DFT (r2SCAN) gives Hf₄P₃N₂ in P6₃/mmc, hexagonal a shear modulus of 87 GPa and a Young's modulus of 221 GPa.
DFT (r2SCAN) gives CoSi₂P₄ in C2, monoclinic a shear modulus of 59 GPa and a Young's modulus of 150 GPa.
DFT (r2SCAN) gives ZnIn2Se3 in R3m a shear modulus of 15 GPa and a Young's modulus of 38 GPa.
DFT (r2SCAN) gives Sc₃Ru₃Sn₂Si (scandium ruthenium tin silicide) in P6̄2m, hexagonal a shear modulus of 65.4 GPa, a Young's modulus of 169 GPa, a Poisson ratio of 0.29, a density of 7.42 g/cm³, a hydrostatic bulk modulus of 133 GPa and a universal anisotropy index of 0.51.
DFT (r2SCAN) gives CaLa7Sc8O24 in Pm a shear modulus of 77.0 GPa, a Young's modulus of 200 GPa, a Poisson ratio of 0.30, a density of 5.50 g/cm³, a hydrostatic bulk modulus of 162 GPa and a universal anisotropy index of 0.06.
r²SCAN+rVV10 gives MgIn₃As₃Te in R3m, rhombohedral a shear modulus of 23 GPa and a Young's modulus of 59 GPa.
DFT (r2SCAN) predicts that intermetallic CrPd₂Au in P4/mmm, tetragonal has a shear modulus of 57.9 GPa, a Young's modulus of 155 GPa, a Poisson ratio of 0.34, a density of 12.4 g/cm³, a hydrostatic bulk modulus of 159 GPa and a universal anisotropy index of 0.76.
DFT (r2SCAN) predicts that Ca₂ScIr₄Ge₃ (calcium scandium iridium germanide) in P4̄m2, tetragonal has a shear modulus of 51.9 GPa, a Young's modulus of 138 GPa, a Poisson ratio of 0.33, a density of 9.98 g/cm³, a hydrostatic bulk modulus of 138 GPa and a universal anisotropy index of 0.33.
DFT (r2SCAN) predicts that intermetallic Ba₃Zn₂Sn₄ in C2/m, monoclinic has a shear modulus of 28.4 GPa, a Young's modulus of 68.5 GPa, a Poisson ratio of 0.21, a density of 5.71 g/cm³, a hydrostatic bulk modulus of 37.9 GPa and a universal anisotropy index of 0.23.
r²SCAN+U predicts that CaCo4O8 in C2/m has a shear modulus of 97.4 GPa, a Young's modulus of 251 GPa, a Poisson ratio of 0.29, a density of 5.63 g/cm³, a hydrostatic bulk modulus of 196 GPa and a universal anisotropy index of 1.3.
DFT (r2SCAN) gives ZrTiSi₃Se in Cmcm, orthorhombic a shear modulus of 66 GPa and a Young's modulus of 154 GPa.
r²SCAN+rVV10 gives β-NaFeO2-type CdGeN₂ a shear modulus of 75 GPa and a Young's modulus of 195 GPa.
r²SCAN+rVV10 predicts that α-MgCl2 in R-3m has a shear modulus of 14.0 GPa, a Young's modulus of 35.2 GPa, a Poisson ratio of 0.25, a density of 2.38 g/cm³, a hydrostatic bulk modulus of 20.0 GPa and a universal anisotropy index of 4.0. As measured, it has a density of 2.333 g/cm³ (chloromagnesite, 298 K, X-ray diffraction).
DFT (r2SCAN) predicts that Ba₃Ga₄Si₂ (barium gallium silicide) in C2/m, monoclinic has a shear modulus of 40.0 GPa, a Young's modulus of 94.3 GPa, a Poisson ratio of 0.18, a density of 5.02 g/cm³, a hydrostatic bulk modulus of 48.7 GPa and a universal anisotropy index of 0.09.
DFT (r2SCAN) predicts that CrMoO₄ (chromium molybdenum oxide) in Cmmm, orthorhombic has a shear modulus of 124 GPa and a Young's modulus of 318 GPa.
r²SCAN+rVV10 predicts that intermetallic ZrSnBi in P4/nmm, tetragonal has a shear modulus of 57.3 GPa, a Young's modulus of 142 GPa, a Poisson ratio of 0.24, a density of 9.37 g/cm³, a hydrostatic bulk modulus of 89.7 GPa and a universal anisotropy index of 0.37.
DFT (r2SCAN) gives intermetallic Au₆Zn₈Ga in R3̄, rhombohedral a shear modulus of 28.7 GPa, a Young's modulus of 79.2 GPa, a Poisson ratio of 0.38, a density of 11.4 g/cm³, a hydrostatic bulk modulus of 110 GPa and a universal anisotropy index of 0.58.
DFT (r2SCAN) gives intermetallic CaPr₃Ni₄ in P6̄m2, hexagonal a shear modulus of 16 GPa and a Young's modulus of 42 GPa.
DFT (r2SCAN) gives Y₃Mg₃CuZnGa in P6̄, hexagonal a shear modulus of 35.4 GPa, a Young's modulus of 89.2 GPa, a Poisson ratio of 0.26, a density of 4.48 g/cm³, a hydrostatic bulk modulus of 62.4 GPa and a universal anisotropy index of 1.2.
DFT (r2SCAN) gives ZrNb3Cr2Mn6 in Cm a shear modulus of 87 GPa and a Young's modulus of 205 GPa.
DFT (PBEsol) predicts that intermetallic Zr₅In₄ in I4/mmm, tetragonal has a shear modulus of 35 GPa and a Young's modulus of 93 GPa.
DFT (r2SCAN) gives LiCuH2 in R-3m a shear modulus of 22 GPa and a Young's modulus of 55 GPa.
DFT (r2SCAN) predicts that LaZrTaN₃ (lanthanum zirconium tantalum nitride) in P2₁/m, monoclinic has a shear modulus of 127 GPa, a Young's modulus of 320 GPa, a Poisson ratio of 0.26, a density of 9.39 g/cm³, a hydrostatic bulk modulus of 223 GPa and a universal anisotropy index of 0.21.
r²SCAN+rVV10 gives ZnInSbTe in Pmn2₁, orthorhombic a shear modulus of 23 GPa and a Young's modulus of 59 GPa.